Simulation summary

According to r2SCAN+rVV10, Sc2MnS2Se2 (P1) has a cell volume V of 185.2 Å³ and a number of formula units Z of 1. According to PBEsol, Sb2B3P4As (R3m) has a cell volume V (hexagonal axes) of 508.8 Å³ and a number of formula units Z of 3. According to vdW-DF3-opt2, rhombohedral sulfur has a cell volume V (hexagonal axes, 18 atoms) of 400.3 Å³. At the PET-OMat-S (machine-learned potential) level, rock salt strontium selenide shows a cell volume V of 250.6 Å³ and a number of formula units Z of 4. According to HSE06+D3, Pd3RbO6 (Cm) has a cell volume V (Z = 2) of 314.2 Å³. According to r2SCAN+rVV10, Sc3Rb4Sb3Se8 (P-3m1) has a cell volume V (Z = 1) of 508.9 Å³. At the r2SCAN level, In2FeF4 (I4/mmm) shows a cell volume V of 234.0 Å³ and a number of formula units Z of 2. According to LDA, Zn2BeS3 (P3m1) has a cell volume V of 101.6 Å³, a number of formula units Z of 1 and a volume per atom of 16.94 Å³. At the PBEsol level, Cu5AuAg2In6Sn2 (Fmm2) shows a cell volume V (64 atoms) of 1181 Å³ and a volume per atom of 18.45 Å³. At the r2SCAN+rVV10 level, NdZnBi2 (P4/nmm) shows a cell volume V (8 atoms) of 214.7 Å³. At the PBEsol level, Ba4PTe2Br (I4/mmm) shows a cell volume V (16 atoms) of 626.7 Å³. According to PBEsol, SnGeS2 (Cmc21) has a cell volume V (16 atoms) of 354.7 Å³ and a volume per atom of 22.17 Å³.